Simulation summary

At the r²SCAN level, AsGaLaRh2 [P4/nmm, No. 129] shows a permittivity at 633 nm (ε1) of 0.55 and a permittivity at 633 nm (ε2) of 14.
According to r2SCAN+rVV10, Fddd TiSi2(111) on Fm-3m HfN(100) has a work of separation of 2.01 J/m², a shortest distance across of 1.96 Å and a contact potential of 2.45 eV.
According to r²SCAN, NbSi6Ti2 [C222, No. 21] has an interband ε2 (3 eV) of 17 and an interband ε2 (5 eV) of 21.
At the r²SCAN level, AgCuMgZr [F-43m, No. 216] shows a volume of 17.5 Å³/atom.
According to r²SCAN, the Sr 3d core level of CaFe2O4-type strontium indium oxide (reference: strontium, in space group 225) has a binding energy from the valence band top of 130.91 eV, a binding energy shift of -3.29 eV, an initial state part of the shift of -4.88 eV and a screening part of the shift of 1.58 eV.
According to r²SCAN, Cs3F3Mo2O6 [P6_3/mmc, No. 194] has a shear modulus of 12.1 GPa, a Young's modulus of 31.2 GPa, a Poisson ratio of 0.29, a density of 4.54 g/cm³, a hydrostatic bulk modulus of 24.4 GPa and a universal anisotropy index of 0.09.
At the r2SCAN with HSE06 band edges level, La vacancy in LaOS [Cmce] (in the growth that favours it most) (remark: further charges may be stable) shows a formation energy with Fermi level in mid gap of 0.97 eV.
At the r2SCAN+U level, CaO2V [R-3m, No. 166] shows a vibrational free energy (50 K) of 61 meV/atom, a vibrational free energy (100 K) of 61 meV/atom, a vibrational free energy (200 K) of 54 meV/atom, a vibrational free energy (298 K) of 39 meV/atom, a vibrational free energy (600 K) of -43 meV/atom and a vibrational free energy (1000 K) of -208 meV/atom.